First-principles data

Formula  Symmetry  System  Theory  Result
Sn3FeSr  I4mm  -  DFT (r2SCAN)  elastic tensor component C11 73.9 GPa; elastic tensor component C12 37.1 GPa; elastic tensor component C13 37.2 GPa; elastic tensor component C33 74.8 GPa; elastic tensor component C44 16.3 GPa; elastic tensor component C66 25.5 GPa
CdZnSrF6  P312  under biaxial strain of -1% in the (0001) plane  DFT (r2SCAN)  lattice parameter a 5.506 Å; lattice parameter c 5.241 Å; theoretical density 4.578 g/cc; avg. NN distance r_NN 2.099 Å; d_min(F–first shell) 2.034 Å; distance from F to its farthest first-shell neighbor 2.439 Å